Crystal & Symmetry & Theory & Result \\
\hline
tetragonal C1 Ge2 Si3 & I$\bar{4}$m2, tetragonal & PET-OMAD-S (machine-learned potential) & volume of the unit cell 203.1 Å³; number of formula units Z 2 \\
orthorhombic Hg1 Li3 Mg2 & Amm2, orthorhombic & r²SCAN+rVV10 & volume of the unit cell 223.7 Å³; number of atoms in the cell 12 \\
orthorhombic C4 Mg3 Ni1 & Immm, orthorhombic & PBEsol & volume of the unit cell 168.1 Å³; number of formula units Z 2 \\
K3NaW2O6 & P-3 & MS2 & volume of the unit cell 245.9 Å³; number of formula units Z 1; volume per atom 20.49 Å³ \\
orthorhombic B4 Mo3 Zr1 & Pmm2, orthorhombic & r²SCAN & volume of the unit cell 88.06 Å³; number of formula units Z 1; volume per atom 11.01 Å³ \\
orthorhombic Ni1 Ta1 & Pmma, orthorhombic & HSE06 & volume of the unit cell 56.15 Å³; number of atoms in the cell 4 \\
tetragonal Ni4 P2 Ti1 & P4$_{2}$/mnm, tetragonal & r²SCAN & volume of the unit cell 161.3 Å³; number of formula units Z 2; volume per atom 11.52 Å³ \\
AgIn2Sn2 & Fmm2 & PET-OMAD-S (machine-learned potential) & volume of the unit cell 474.4 Å³; number of formula units Z 4; volume per atom 23.72 Å³ \\
L12 MnPt$_{3}$ & Pm$\bar{3}$m, cubic & BLYP & volume of the unit cell (Z = 1) 64.07 Å³ \\
BiCrBr6 & C2 & rVV10 & volume of the unit cell (16 atoms) 503.7 Å³; volume per atom 31.48 Å³ \\
W2FePt9 & P4/mmm & HSE12 & volume of the unit cell (Z = 1) 180.3 Å³; volume per atom 15.02 Å³ \\
trigonal Al4 As1 B2 P5 & P3m1, trigonal & CHGNet 0.3.0 (machine-learned potential) & volume of the unit cell (12 atoms) 210.8 Å³ \\